compound, symmetry, functional, result
MgGa2S2Te2, #5, HSE06, cell volume 383.2 Å³; number of formula units Z 2
Hf3Ta5Si8, #6, WC, volume of the unit cell 251.6 Å³; number of atoms in the cell 16; volume per atom 15.73 Å³
AgHgS, #46, rev-vdW-DF2, cell volume (24 atoms) 614.8 Å³
CaB6, Pm-3m, SCAN, conventional cell volume (7 atoms) 70.43 Å³
TiTaO3(PO4), #7, r²SCAN, cell volume 227.8 Å³; number of atoms in the cell 20
Nb5VC6, #164, r²SCAN, unit cell volume (Z = 1) 130.6 Å³
wurtzite GeSi, -, HSE06+D3, unit cell volume 82.84 Å³; number of atoms in the cell 4
PdRh, #123, PBE, conventional cell volume 29.40 Å³; number of atoms in the cell 2
Zr3NiSi4, #6, PBE, conventional cell volume (Z = 1) 134.9 Å³; volume per atom 16.86 Å³
Cs2AgSbCl6 double perovskite, -, r²SCAN+rVV10, cell volume V 1196 Å³; number of formula units Z 4
TlAlSBr2, #19, r²SCAN+rVV10, unit cell volume 592.6 Å³; number of formula units Z 4
HgZnSe2, R3m, PET-OMat-S (machine-learned potential), "volume of the conventional unit cell (hexagonal axes, 24 atoms) 650.5 Å³"